At the r2SCAN+rVV10 level, Au4BaAs2 in C2/m shows a states at Fermi level with spin-orbit coupling of 0.24 per eV per atom. At the r²SCAN level, Au6HfY2 in C2/m shows a states at Fermi level with spin-orbit coupling of 0.38 per eV per atom. According to r²SCAN, Au2Ni in I4/mmm has a states at Fermi level with spin-orbit coupling of 0.55 per eV per atom. At the r²SCAN level, Zn4MoTa in F-43m shows a states at Fermi level with spin-orbit coupling of 0.40 per eV per atom. At the r²SCAN level, TaVMo2B4 in Amm2 shows a states at Fermi level with spin-orbit coupling of 0.44 per eV per atom. At the r²SCAN level, AlAu3Ca3 in C2/m shows a states at Fermi level with spin-orbit coupling of 0.55 per eV per atom. At the r²SCAN level, SnBa5Ge2 in I4/mcm shows a states at Fermi level with spin-orbit coupling of 0.24 per eV per atom. At the r²SCAN level, SnPtSb in P2/m shows a states at Fermi level with spin-orbit coupling of 0.46 per eV per atom. According to r²SCAN, Sn6Mn6Er in P6/mmm (remark: 4f levels left out) has a states at Fermi level with spin-orbit coupling of 0.52 per eV per atom. According to r2SCAN+rVV10, La3BiN in P63/mmc has a states at Fermi level with spin-orbit coupling of 0.65 per eV per atom. At the r²SCAN level, pyrite-type RhTe2 shows a states at Fermi level with spin-orbit coupling of 0.67 per eV per atom. According to r²SCAN, Pt2NbTi5 in P-4m2 has a states at Fermi level with spin-orbit coupling of 0.68 per eV per atom and a cohesive energy with spin-orbit coupling of 5.67 eV/atom. At the r²SCAN level, AuNi6Cr in P4/mmm shows a states at Fermi level with spin-orbit coupling of 0.93 per eV per atom. At the r²SCAN level, Ga2Zn8Pt in C2/m shows a states at Fermi level with spin-orbit coupling of 0.24 per eV per atom. According to r²SCAN, AuZrB in Cmcm has a states at Fermi level with spin-orbit coupling of 0.25 per eV per atom. At the r2SCAN+rVV10 level, Bi4Sc5Se in I4/mmm shows a states at Fermi level with spin-orbit coupling of 0.31 per eV per atom. According to r²SCAN, SnIn8Ag2 in P-1 has a states at Fermi level with spin-orbit coupling of 0.42 per eV per atom. At the r²SCAN level, Ir3Sc2Si4 in Cmce shows a states at Fermi level with spin-orbit coupling of 0.40 per eV per atom and a cohesive energy with spin-orbit coupling of 6.06 eV/atom. At the r²SCAN level, La2Ir3Sn in R-3m shows a states at Fermi level with spin-orbit coupling of 0.74 per eV per atom. At the r²SCAN level, PtSc2Y in Immm shows a states at Fermi level with spin-orbit coupling of 1.07 per eV per atom and a cohesive energy with spin-orbit coupling of 4.99 eV/atom. At the r²SCAN level, IrRuFe in Imm2 shows a states at Fermi level with spin-orbit coupling of 0.97 per eV per atom and a cohesive energy with spin-orbit coupling of 5.70 eV/atom. According to r²SCAN, Au2Pd8Fe in C2/m has a states at Fermi level with spin-orbit coupling of 0.73 per eV per atom. According to r²SCAN, Au4NiMg2 in I4/mmm has a states at Fermi level with spin-orbit coupling of 0.31 per eV per atom. At the r²SCAN level, Au5Ca2Ge2 in P4/mmm shows a states at Fermi level with spin-orbit coupling of 0.25 per eV per atom. At the r2SCAN+rVV10 level, BiSr2Sb2 in Immm shows a states at Fermi level with spin-orbit coupling of 0.33 per eV per atom. According to r²SCAN, Pt2Ta3Ti3 in Pmm2 has a states at Fermi level with spin-orbit coupling of 0.45 per eV per atom and a cohesive energy with spin-orbit coupling of 6.48 eV/atom. At the r²SCAN level, Ta2Ti3B6 in Cmmm shows a states at Fermi level with spin-orbit coupling of 0.30 per eV per atom and a cohesive energy with spin-orbit coupling of 6.97 eV/atom. At the r²SCAN level, HfGd2N3 in P-3m1 shows a states at Fermi level with spin-orbit coupling of 0.18 per eV per atom. At the r²SCAN level, PbTl8Ca2 in P4/mmm shows a states at Fermi level with spin-orbit coupling of 0.49 per eV per atom. At the r²SCAN level, Cu3Pt3Ti2 in R32 shows a states at Fermi level with spin-orbit coupling of 0.39 per eV per atom and a cohesive energy with spin-orbit coupling of 5.14 eV/atom. According to r²SCAN, Hf2PN in P6_3/mmc has a states at Fermi level with spin-orbit coupling of 0.12 per eV per atom and a cohesive energy with spin-orbit coupling of 6.62 eV/atom. At the r²SCAN level, NiHfAs2 in P4/nmm shows a states at Fermi level with spin-orbit coupling of 0.35 per eV per atom.